{"formula": "tetragonal Ti-Pt-Pd-Au compound TiPtPdAu", "sg": "#119", "xc": "DFT-PBEsol", "unit cell volume [Å³]": 121.3, "number of formula units Z": 2}
{"formula": "VS3", "sg": "P21/m", "xc": "r²SCAN+rVV10", "unit cell volume [Å³]": 142.5, "number of atoms in the cell": 8}
{"formula": "orthorhombic potassium manganese chloride (KMnCl3)", "sg": "#62", "xc": "r²SCAN+U+rVV10", "unit cell volume [Å³]": 477.4, "number of atoms in the cell": 20}
{"formula": "monoclinic Cd3Zn2SeTe4", "sg": "#8", "xc": "DFT-PBEsol", "unit cell volume [Å³]": 602.1, "number of formula units Z": 2}